Computed values

According to PBEsol, Ga2NP (P-4m2) has an entropy at 298.15 K of 89.96 J/(mol K). At the PBEsol, quasi-harmonic to first order, at constant pressure, with the electrons' part, if any level, Sc3AlN (Pm-3m) shows an isobaric heat capacity C_p at 300 K (PBEsol) of 109.0 J/(mol K). At the PBEsol, harmonic, at constant volume level, half-Heusler MgAuSn shows a harmonic lattice specific heat at 298 K computed with the PBEsol functional of 71.7 J/(mol K). According to PET-OMAD-S (machine-learned potential), Be3ZnSe4 (P-43m) has an α_V/3 (300 K) of 7.121 ppm/K, a mean Gruneisen parameter ⟨γ⟩ (300 K) of 0.809, a molar heat capacity at constant pressure and 300 K of 168.08 J/(mol K) and an entropy at 298.15 K of 202.32 J/(mol K).